DFT results

hexagonal SrZnOS (space group P6_3mc, no. 186) | r²SCAN | root-mean-square displacement of Sr along one axis at 0 K: 0.043 angstrom | root-mean-square displacement of Zn along one axis at 0 K: 0.047 angstrom | root-mean-square displacement of O along one axis at 0 K: 0.058 angstrom | root-mean-square displacement of S along one axis at 0 K: 0.052 angstrom
tetragonal RuZn3 (space group I4/mmm, no. 139) | r²SCAN | root-mean-square displacement of Ru along one axis at 0 K: 0.035 angstrom | root-mean-square displacement of Zn along one axis at 0 K: 0.042 angstrom
trigonal La6NiGe2S14 (space group P3, no. 143) | r²SCAN | root-mean-square displacement of La along one axis at 0 K: 0.037 angstrom | root-mean-square displacement of Ni along one axis at 0 K: 0.050 angstrom | root-mean-square displacement of Ge along one axis at 0 K: 0.040 angstrom | root-mean-square displacement of S along one axis at 0 K: 0.053 angstrom
trigonal RhSeF (space group P3m1, no. 156) | r²SCAN+rVV10 | root-mean-square displacement of Rh along one axis at 0 K: 0.035 angstrom | root-mean-square displacement of Se along one axis at 0 K: 0.038 angstrom | root-mean-square displacement of F along one axis at 0 K: 0.064 angstrom
Pd3In (space group Pm-3m) | r²SCAN | root-mean-square displacement of Pd along one axis at 0 K: 0.038 angstrom | root-mean-square displacement of In along one axis at 0 K: 0.037 angstrom
K2CaThSe4 (space group P2/m) | r²SCAN+rVV10 | root-mean-square displacement of K along one axis at 0 K: 0.062 angstrom | root-mean-square displacement of Ca along one axis at 0 K: 0.053 angstrom | root-mean-square displacement of Th along one axis at 0 K: 0.031 angstrom | root-mean-square displacement of Se along one axis at 0 K: 0.044 angstrom
monoclinic ordered Sr0.2Ca0.8O (space group C2/m, no. 12) | r²SCAN | root-mean-square displacement of Sr along one axis at 0 K: 0.037 angstrom | root-mean-square displacement of Ca along one axis at 0 K: 0.045 angstrom | root-mean-square displacement of O along one axis at 0 K: 0.058 angstrom
tetragonal AgZn2AlSe4 (space group I-42m, no. 121) | r²SCAN | root-mean-square displacement of Ag along one axis at 0 K: 0.052 angstrom | root-mean-square displacement of Zn along one axis at 0 K: 0.050 angstrom | root-mean-square displacement of Al along one axis at 0 K: 0.052 angstrom | root-mean-square displacement of Se along one axis at 0 K: 0.043 angstrom
orthorhombic BiF3 (space group Pnma, no. 62) | r²SCAN | root-mean-square displacement of Bi along one axis at 0 K: 0.032 angstrom | root-mean-square displacement of F along one axis at 0 K: 0.068 angstrom
rhombohedral Ba2SrB6O12 (space group R-3c, no. 167) | r²SCAN | root-mean-square displacement of Ba along one axis at 0 K: 0.039 angstrom | root-mean-square displacement of Sr along one axis at 0 K: 0.042 angstrom | root-mean-square displacement of B along one axis at 0 K: 0.058 angstrom | root-mean-square displacement of O along one axis at 0 K: 0.065 angstrom